Calculated properties

Compound  Theory  Remark  Result  expt.
MnAlGe/AlN(10-10)  r2SCAN with HSE06 band edges  this method failed its lab check  electron barrier height 2.44 eV; hole barrier height 3.16 eV  -
ML MoS2 in contact with NiAl(110)  r2SCAN+rVV10 with HSE06 band edges  this method failed a lab check: a barrier's change between two contacts, against spectra  electron barrier height 0.622 eV; hole barrier height 1.46 eV  -
Li on AlP(110)  r2SCAN with HSE06 band edges  this method failed a lab check: a barrier's change between two contacts on one III–V crystal; this method failed a lab check: a barrier's change between two nitrides or other such compounds on Si or Ge  electron barrier height 0.04 eV; hole barrier height 2.22 eV  -
YRh on AlGaN2(10-10)  r2SCAN with HSE06 band edges  this method failed its lab check  electron barrier height 1.82 eV; hole barrier height 2.36 eV  -
fcc Cu(111)/rhombohedral Ba3As2O8(0001) contact  r2SCAN+rVV10 with HSE06 band edges  this method failed a lab check: a barrier's change between two metals on one substrate  electron barrier height 3.51 eV; hole barrier height 2.76 eV  -
interface between Ce(001) and CaO(001)  r2SCAN+rVV10 with HSE06 band edges  -  electron barrier height 1.00 eV  -
cubic BaMoO3(110)/tetragonal InGaP2(100) [zincblende (110)] contact  r2SCAN+rVV10 with HSE06 band edges  this method failed a lab check: a barrier's change between two metals on one substrate  electron barrier height 0.74 eV; hole barrier height 1.04 eV  -
I4/mmm Hf3Te2(001) on P-4m2 Ga2AsP(001) [zincblende (100)]  r2SCAN+rVV10 with HSE06 band edges  this method failed a lab check: a barrier's change between two metals on one substrate  electron barrier height 1.39 eV; hole barrier height 0.369 eV  -
B2 TbMg(110)/orthorhombic GeSe(001) contact  r2SCAN+rVV10 with HSE06 band edges  this method failed a lab check: a barrier's change between two metals on one substrate; 4f levels left out  electron barrier height 1.32 eV; hole barrier height 0.00711 eV  -
tetragonal NbP(103)/rhombohedral ScBO3(10-14) contact  r2SCAN+rVV10 with HSE06 band edges  this method failed a lab check: a barrier's change between two metals on one substrate  electron barrier height 2.35 eV; hole barrier height 3.96 eV  -
fcc Au(100)/cubic Ge(111) contact, lattice match 4  r2SCAN+rVV10 with HSE06 band edges  this method failed a lab check: a barrier's change between two metals on one substrate  electron barrier height 0.724 eV; hole barrier height -0.0527 eV  Au on Ge: Schottky barrier for electrons = 0.59 eV (300 K, n-type, highest reported value), Schottky barrier for holes = 0.07 eV (interface Fermi level above valence band maximum)
LaGa2 on diamond(111)  r2SCAN with HSE06 band edges  this method failed its lab check  electron barrier height 3.50 eV; hole barrier height 1.80 eV  -
D88 Ti5Si3(0001)/rhombohedral YOF(0001) contact  r2SCAN+rVV10 with HSE06 band edges  this method failed a lab check: a barrier's change between two metals on one substrate  electron barrier height 1.42 eV; hole barrier height 5.24 eV  -
TaPd2/GaN(0001)  r2SCAN with HSE06 band edges  this method failed its lab check  electron barrier height 0.31 eV; hole barrier height 2.84 eV  -
CoSi2/c-BN(110)  r2SCAN with HSE06 band edges  this method failed its lab check  electron barrier height 2.74 eV; hole barrier height 3.04 eV  -
hexagonal Hf(10-10)/cubic BN(110) contact  r2SCAN+rVV10 with HSE06 band edges  this method failed a lab check: a barrier's change between two metals on one substrate  electron barrier height 2.98 eV; hole barrier height 2.81 eV  -